First-principles data

At the r2SCAN+rVV10 with HSE06 band edges level, a PtP2(100)/cubic CdS(100) stack shows a barrier height for holes going from PtP2 to CdS of 0.821 eV and a barrier height for electrons going from CdS to PtP2 of 0.469 eV.
According to PBEsol, Mn4C3O in No. 166 has a magnetic moment of 1.0 μB per atom.